DFT results

When Bi2CdO2Se2 in P4_2/nmc is calculated with r2SCAN's bands fitted to HSE06's (with spin-orbit coupling), the input bandgap (HSE06+SOC) is 1.52 eV.
When Sc3Pt2Ga3 in P-62m is calculated with DFT (r2SCAN), the volume-normalized absorption cross section of a small nanosphere in water (400–700 nm) is 18 μm²/μm³ and the volume-normalized absorption cross section of a small nanosphere in water (700–1350 nm) is 3.6 μm²/μm³.
We ran hybrid DFT (HSE06) on MgIn2SnN4 in I-42m and found that its unit-cell parameter a is 4.909 Å, its c is 9.733 Å, its D_calc is 6.071 g/cc and its mean nearest-neighbour (NN) spacing is 2.094 Å.
We ran DFT (r2SCAN) on PdPtGa in Pnma and found that its Pd 4d PDOS at EF (states/eV/Pd atom) is 0.27, its Pt 5d PDOS at EF (states/eV/Pt atom) is 0.30, its Ga 4s PDOS at EF (states/eV/Ga atom) is 0.070 and its Ga 4p PDOS at EF (states/eV/Ga atom) is 0.28.
We ran DFT (r2SCAN) on KGaP4O12 in C2/m and found that its mean net atomic charge of K from Bader analysis is 0.91 e, its mean net atomic charge of Ga from Bader analysis is 2.15 e, its mean net atomic charge of P from Bader analysis is 3.88 e and its mean net atomic charge of O from Bader analysis is -1.55 e.
When Ta2PdAl3 in P6_3/mmc is calculated with DFT (r2SCAN), the K0 is 181 GPa.
When Ag3VO4 in Pmn2_1 is calculated with DFT (r2SCAN), the energy above the convex hull is 21 meV atom⁻¹, the cohesive energy (E_coh) is 4.32 eV per atom and the D_calc is 6.21 g/cc.
When Cs2PdBr4 in P4/mmm is calculated with r2SCAN+rVV10, the electron effective mass is 1.10 m_0.
When Sc9Tl2B16 in P-6m2 is calculated with DFT (r2SCAN), the weighted surface energy of the Wulff shape is 0.90 J m-2, the Wulff area fraction of the main facet family is 74 %, the equilibrium crystal shape (ECS) flatness is 5.99, the elongation of the Wulff shape is 1 and the energy of formation of a 5 nm nanocrystal is -0.665 eV per atom.
We ran DFT (r2SCAN) on Hf3Ru4Ga in R-3m and found that its dip position in the reflection spectrum is 580 nm and its reflectance at the dip is 44 %.
When HfTaSi in P4/mbm is calculated with DFT (r2SCAN), the shear elastic modulus is 129 GPa and the elastic modulus (E) is 312 GPa.
We ran DFT-PBEsol on FeAlGe in P4/nmm (remark: without LO-TO splitting) and found that its highest optical phonon frequency at Γ is 361 cm-1.
We ran DFT (r2SCAN) on YSc2Fe9 in R-3m and found that its magnetization is 1.25 T and its Fermi-level spin polarization is -43 %.
We ran DSH on HfTi2GeO8 in Imm2 and found that its calculated minimum direct energy gap is 4.052 eV.
When Pt3Si in I4/mcm is calculated with DFT (r2SCAN), the interband part of Im ε(ω) at a photon energy of 0.5 eV is 61, the interband part of Im ε(ω) at a photon energy of 0.75 eV is 44, the interband part of Im ε(ω) at a photon energy of 1 eV is 33, the interband part of Im ε(ω) at a photon energy of 1.25 eV is 32, the interband part of Im ε(ω) at a photon energy of 1.5 eV is 29 and the interband part of Im ε(ω) at a photon energy of 2 eV is 26.
We ran DFT (r2SCAN) on Sr2LaCu3O7 in Pmmm and found that its resistivity–mean free path product along the worst axis is 328 ×10⁻¹⁶ Ω m².